{"compound": "junction between GaPSb (Sb content 18.75%) and InGaAs (In content 6.25%), (001) orientation, at the in-plane lattice constant of GaAs", "method": "HSE06+SOC", "electron barrier from the first layer into the second [eV]": -0.247, "hole barrier from the first layer into the second [eV]": -0.025, "theoretical first layer's gap [eV]": 1.463, "theoretical second layer's gap [eV]": 1.191}
{"compound": "In0.5Al0.5P/Al0.375Ga0.625As on GaAs(001)", "method": "HSE06+SOC", "electron barrier from the first layer into the second [eV]": 0.166, "hole barrier from the first layer into the second [eV]": -0.553, "theoretical first layer's gap [eV]": 2.199, "theoretical second layer's gap [eV]": 1.812}
{"compound": "junction between InAsSb (Sb content 87.5%) and InGaSb (In content 93.75%), (001) orientation, at the in-plane lattice constant of In0.9375Ga0.0625Sb", "method": "HSE06+SOC", "remark": "a layer has next to no gap", "electron barrier from the first layer into the second [eV]": 0.143, "hole barrier from the first layer into the second [eV]": -0.0230, "theoretical first layer's gap [eV]": -0.0568, "theoretical second layer's gap [eV]": 0.0628}
{"compound": "junction between InGaAs (In content 62.5%) and InAlP (In content 56.25%), (110) orientation, at the in-plane lattice constant of InP", "method": "HSE06+SOC", "electron barrier from the first layer into the second [eV]": 0.669, "hole barrier from the first layer into the second [eV]": 0.588, "theoretical first layer's gap [eV]": 0.553, "theoretical second layer's gap [eV]": 1.809}